Simulation summary

Formula	Symmetry	Functional	Result
Na5AuSb2	R-3m	r²SCAN+SOC	valence-band spin splitting 0.00 meV; linear-in-k valence-band spin-splitting parameter 0.00 eV Å; spin splitting ΔCB 0.00 meV; coefficient α of the linear-in-k spin splitting in the conduction band 0.00 eV Å
K4SnTe2Se2	Pnma	r²SCAN+SOC	valence-band spin splitting 0.00 meV; linear-in-k valence-band spin-splitting parameter 0.00 eV Å; spin splitting ΔCB 0.00 meV; coefficient α of the linear-in-k spin splitting in the conduction band 0.00 eV Å
Tl2MoO2F4	Ama2	r²SCAN+SOC	valence-band spin splitting 0.00 meV; spin splitting ΔCB 0.00 meV
Ba2LaAuO6	Fm-3m	r²SCAN+SOC	valence-band spin splitting 0.00 meV; linear-in-k valence-band spin-splitting parameter 0.00 eV Å; spin splitting ΔCB 0.00 meV; coefficient α of the linear-in-k spin splitting in the conduction band 0.00 eV Å
BiAsTe3	P21/m	r²SCAN+SOC	valence-band spin splitting 0.00 meV; linear-in-k valence-band spin-splitting parameter 0.00 eV Å; spin splitting ΔCB 0.00 meV; coefficient α of the linear-in-k spin splitting in the conduction band 0.00 eV Å
GeAsS	Pnna	r²SCAN+SOC	valence-band spin splitting 0.00 meV; linear-in-k valence-band spin-splitting parameter 0.00 eV Å; spin splitting ΔCB 0.00 meV; coefficient α of the linear-in-k spin splitting in the conduction band 0.00 eV Å
RbY3F10	Fm-3m	r²SCAN+SOC	valence-band spin splitting 0.00 meV; linear-in-k valence-band spin-splitting parameter 0.00 eV Å; spin splitting ΔCB 0.00 meV; coefficient α of the linear-in-k spin splitting in the conduction band 0.00 eV Å
AgGa5Se8	P-42m	r²SCAN+SOC	valence-band spin splitting 0.00 meV; spin splitting ΔCB 0.00 meV; coefficient α of the linear-in-k spin splitting in the conduction band 0.09 eV Å
Zn(C2NF3)2(AsF6)2	P21/c	r²SCAN+SOC	valence-band spin splitting 0.00 meV; linear-in-k valence-band spin-splitting parameter 0.00 eV Å; spin splitting ΔCB 0.00 meV; coefficient α of the linear-in-k spin splitting in the conduction band 0.00 eV Å
YAsO3	P21/m	r²SCAN+SOC	valence-band spin splitting 0.00 meV; linear-in-k valence-band spin-splitting parameter 0.00 eV Å; spin splitting ΔCB 0.00 meV; coefficient α of the linear-in-k spin splitting in the conduction band 0.00 eV Å
SrY2PdO6	P21/c	r²SCAN+SOC	valence-band spin splitting 0.00 meV; linear-in-k valence-band spin-splitting parameter 0.00 eV Å; spin splitting ΔCB 0.00 meV; coefficient α of the linear-in-k spin splitting in the conduction band 0.00 eV Å
BaIn2(P2O7)2	C2/c	r²SCAN+SOC	valence-band spin splitting 0.00 meV; linear-in-k valence-band spin-splitting parameter 0.00 eV Å; spin splitting ΔCB 0.00 meV; coefficient α of the linear-in-k spin splitting in the conduction band 0.00 eV Å